DFT results

r²SCAN+rVV10 predicts that the (0001) surface of WS2 in P-6m2 (ending in S over W, S, S, W, S and S) has an energy per unit area to cleave the crystal of 16.2 meV/Å² and a direction-averaged surface stress (tensile positive) of 0.0 N/m.